Crystal	Symmetry	Theory	Result
Ge$_5$Si$_3$	Cm	B3LYP+SOC	unit cell volume 361.3 Å³; number of formula units Z 2
Ba$_3$HfSnPbO$_9$	P3m1	DFT (PBEsol)	unit cell volume 219.5 Å³; number of atoms in the cell 15; volume per atom 14.63 Å³
cadmium telluromolybdate	P-42$_1$m	vdW-DF2	unit cell volume (Z = 2) 277.7 Å³
Ruddlesden-Popper barium orthostannate	-	optB88-vdW	unit cell volume 241.4 Å³; number of atoms in the cell 14; volume per atom 17.24 Å³
ScIn$_2$N$_3$	Cmc2$_1$	r2SCAN meta-GGA	unit cell volume (Z = 4) 365.7 Å³
Mg$_3$SeTe$_2$	P-6m2	MACE-MPA-0 (machine-learned potential)	unit cell volume 149.9 Å³; number of formula units Z 1; volume per atom 24.99 Å³
Al$_3$B$_5$Sb$_8$	Imm2	DFT-LDA	unit cell volume 753.6 Å³; number of atoms in the cell 32
chalcopyrite MgSiAs2	I-42d	r²SCANh	unit cell volume (Z = 4) 372.2 Å³
TaNb	P4/nmm	r²SCAN+SOC	unit cell volume 71.97 Å³; number of formula units Z 2
Li$_2$MnFeF$_7$	Imm2	PBE+U	unit cell volume (Z = 4) 582.1 Å³
Cd$_4$As$_2$I$_3$	Pa-3	r²SCAN+D3	unit cell volume (72 atoms) 2212 Å³
LiNbS$_3$	R-3	SevenNet-l3i5 (machine-learned potential)	unit cell volume (hexagonal axes) 605.8 Å³; number of atoms in the cell 30
NaGaO2	P63/mmc	PET-OMAD-S (machine-learned potential)	unit cell volume (Z = 2) 98.90 Å³; volume per atom 12.36 Å³
Mo$_3$WSeS$_7$	Cm	MACE-MPA-0+D3(BJ) (machine-learned potential)	unit cell volume (24 atoms) 434.4 Å³; volume per atom 18.10 Å³
La4Zr2SiO12	R-3	r2SCAN meta-GGA	unit cell volume (hexagonal axes, 57 atoms) 723.6 Å³; volume per atom 12.69 Å³
Ba$_{10}$AsP$_5$	Amm2	r2SCAN meta-GGA	unit cell volume 1158 Å³; number of formula units Z 2; volume per atom 36.19 Å³